First-principles data

At the HSE level, MgCaTe2 [P-3m1, #164] shows a complexity factor of the holes in HSE06 of 1.2, a hole mass in HSE06, in the lightest direction of 0.48 mₑ, a hole mass in HSE06, in the heaviest direction of 0.94 mₑ, a least vertical distance from the holes' band to the next, near its edge, in HSE06 of 0.04 eV, an assured complexity factor of the holes in HSE06 of 1.2 and an assured density-of-states mass of the holes in HSE06 of 0.65 mₑ. According to HSE, GaLiS2 [Pna2_1, #33] has a complexity factor of the holes in HSE06 of 1.1, a hole mass in HSE06, in the lightest direction of 0.60 mₑ, a hole mass in HSE06, in the heaviest direction of 1.78 mₑ, a least vertical distance from the holes' band to the next, near its edge, in HSE06 of 0.07 eV, an assured complexity factor of the holes in HSE06 of 1.1 and an assured density-of-states mass of the holes in HSE06 of 1.17 mₑ.